Simulation summary

Rb$_{2}$NpBr$_{4}$F$_{2}$ (space group C2/m, no. 12) by hybrid DFT (HSE06) -> theoretical band-gap energy 3.20 eV
Rb$_{2}$AgPS$_{4}$ (space group P-1, no. 2) by r2SCAN+rVV10 -> bulk modulus 22 GPa
Na$_{4}$Cr$_{3}$UO$_{14}$ (space group P-1, no. 2) by hybrid DFT (HSE06) -> theoretical band-gap energy 3.89 eV
IrAgAuZn6 (space group Cm) by DFT (PBEsol) -> formation energy per atom -0.18 eV atom⁻¹
alpha-gallium oxyhydroxide by DFT (r2SCAN) -> electronic part of the relative permittivity (ε$_{el}$) 3.49, ε$_{ion}$ 6.52, refraction index 1.87, linear birefringence 0.008, reflectivity below the band gap 0.091, high-frequency polarizability α$_{∞}$ 3.55 Å³ per formula unit; vs experimental value: refractive index = 1.827 (at 589 nm)
SrMgSn (space group Pnma, no. 62), Sr(3d5/2) photoemission peak by hybrid DFT (HSE06) (remark: The crystal has few states at the Fermi level, so the lifted electron may raise that level in the supercell, and the energy with it. In r2SCAN such crystals' lines lay up to 0.8 eV above those with the electron taken out) -> binding energy with respect to E$_{F}$ 132.90 eV
CsCdAsSe3 (space group P21/c), N on Se's site, site 4e at 0.34 0.65 0.63, in the growth that favours it most by r2SCAN+rVV10 with HSE06 band edges -> E$_{form}$ (E$_{F}$ at midgap) 2.85 eV
BiCu3O2(SeO3)2Cl (space group Pmmn) by r2SCAN+rVV10 -> theoretical minimum direct band gap 1.25 eV, theoretical E$_{gap}$ with SO coupling 1.03 eV
Sr$_{2}$NiV$_{11}$O$_{22}$ (space group Pm, no. 6) by r2SCAN+U -> m$_{e}$* (2° from [001]) 3.1 m_0, m$_{e}$* along b 20 m_0, CB effective mass m$_{e}$* at 2° from the a* direction 40 m_0
Mn2FeAl (space group P4mm) by DFT (r2SCAN) -> formation energy per atom -0.11 eV atom⁻¹
cubic zirconium nitride (100) grown on orthorhombic calcium scandate (001) by r2SCAN+rVV10 -> closest atomic contact across the interface 2.27 angstrom, interface dipole 0.10 eV
Li$_{2}$MgBr$_{4}$ (space group Cmmm, no. 65), (1 1 0) slab, top layer half a plane of Li, then 2 Br by DFT (r2SCAN) -> theoretical energy gap at the surface 5.41 eV
θ-Al2O3 (space group C2/m), interstitial Al, in the growth that favours it most by r2SCAN with HSE06 band edges (remark: further charges may be stable) -> E$_{form}$ (E$_{F}$ at midgap) 2.65 eV
lithium iron nitride (Li$_{3}$FeN$_{2}$) (space group Ibam, no. 72), evaluated at temperature T = 600 K by DFT (r2SCAN) -> median v$_{g}$ (heat carriers, lowest-κ direction) 4.0 km/s, median lifetime of heat-carrying phonons along the direction of lowest thermal conductivity 2.9 ps
MgZn2Al2Te6 (space group C2) by r2SCAN+rVV10 -> formation energy per atom -0.62 eV atom⁻¹
BaSr$_{2}$GaO$_{4}$F (space group I4/mcm, no. 140) by DFT (r2SCAN) -> √⟨u²⟩ per Cartesian component for Ba at 0 K 0.037 angstrom, √⟨u²⟩ per Cartesian component for Sr at 0 K 0.038 angstrom, √⟨u²⟩ per Cartesian component for Ga at 0 K 0.036 angstrom, √⟨u²⟩ per Cartesian component for O at 0 K 0.062 angstrom, √⟨u²⟩ per Cartesian component for F at 0 K 0.063 angstrom
Mg2Zn3O5 (space group I-4m2), -3% biaxial strain in the (001) plane by HSE06+BSE -> exciton binding energy (lowest direct state) 0.491 eV, E$_{X}$ (lowest bright state) 2.601 eV
MnP-type zirconium monotelluride (space group Pnma, no. 62) by DFT (r2SCAN) -> average linear thermal expansion coefficient at 300 K 10.0 ppm/K, mean α$_{L}$ (300–1000 K) 10.4 ppm/K, mean linear CTE at 300 K (full QHA) 10.5 ppm/K, electronic contribution to the thermal expansion coefficient 0.1 ppm/K, Grüneisen parameter γ at 300 K 1.64, thermal pressure coefficient at 300 K 2.7 MPa/K
YAu8Al4 (space group I4/mmm) by DFT (r2SCAN) -> formation energy per atom -0.50 eV atom⁻¹
C8H6ClNO3 (space group P43) by r2SCAN+rVV10 -> average Bader volume of C 8.1 Å³, average Bader volume of H 5.3 Å³, average Bader volume of O 16.2 Å³, average Bader volume of N 21.9 Å³, average Bader volume of Cl 31.3 Å³
Y$_{2}$LuAlO (space group P4/mmm, no. 123), P = 15 GPa by MACE-MPA-0 (machine-learned potential) -> atomic volume 18.2 Å^3/atom
Si$_{2}$Te$_{3}$S (space group Cm, no. 8) by r2SCAN and r2SCAN+rVV10 -> ω$_{LO}$,max 522 cm⁻¹
TiB$_{12}$ (space group Fm-3m, no. 225), (1 1 0) slab by DFT (r2SCAN) -> work function Φ 4.43 eV
tetragonal tantalum arsenide (001) grown on cubic cobalt monosilicide (100) by r2SCAN+rVV10 -> closest atomic contact across the interface 2.30 angstrom, work function of TaAs minus that of CoSi -0.228 eV